Q: What does r2SCAN+U give for Ce2U2O7 (Fd-3m)?
A: The atomic volume is 16 Å³/atom.

Q: What does r2SCAN with spin–orbit coupling give for Sr2CuZn2P3 (P63/mmc) (remark: The undoped crystal's own electrons and holes change the coefficient by 10 μV/K or more up to 10¹⁹ per cm³ at 600 K and up to 10²⁰ at 900 K, and the second set's often at heavier doping and lower temperature too. Those values hang on the gap, and on giving electrons and holes the same relaxation time. r2SCAN usually makes a gap too narrow. HSE06 gives these bands a gap of 0.81 eV)?
A: The undoped a-axis Seebeck coefficient at room temperature is 310 uV/K, the undoped a-axis Seebeck coefficient at 600 K is 146 uV/K and the undoped a-axis Seebeck coefficient at 900 K is 81 uV/K.

Q: What does r2SCAN meta-GGA give for rhombohedral perovskite LaCuO3?
A: The maximum spin moment within an atomic sphere is 0.71 μ_B, the avg. spin splitting (VBM − 1 eV to VBM) is 0.021 eV, the mean spin-splitting energy over the first 1 eV of the unoccupied bands is 0.011 eV and the relative energy of the lowest-lying non-altermagnetic spin structure (lowest altermagnet taken as zero) is 79 meV per magnetic atom.

Task: estimate the r2SCAN meta-GGA result for Y4Rh2Zn5 (#10).
Answer: ρλ figure of merit along the worst transport axis 15.5 ×10⁻¹⁶ Ω m²

Task: estimate the r2SCAN meta-GGA result for Cs2Li2SiO4 (P-1).
Answer: G-modulus 22.3 GPa, Young's modulus E 57.1 GPa, Poisson's ratio 0.28, D_calc 4.30 g/cm³, modulus of hydrostatic compression 40.0 GPa and AU 1.2

Q: What does HSE06 hybrid DFT give for Ag2HgSeBr2 (#36)?
A: The calculated smallest direct gap is 2.46 eV, the calculated E_gap with SO coupling is 2.06 eV and the calculated direct band gap with SOC is 2.41 eV.

Q: What does r2SCAN meta-GGA give for Sr9In3O2 (P-3m1)?
A: The magnetization M is 0.0 μB per atom.

Task: estimate the r2SCAN with spin–orbit coupling result for free carriers (electrons) in C6H4Ag2N4 (#14).
Answer: (PF/τ)_max (300 K) 6.7 ×10¹⁰ W/(m K² s), (PF/τ)_max (600 K) 13 ×10¹⁰ W/(m K² s) and (PF/τ)_max (900 K) 18 ×10¹⁰ W/(m K² s)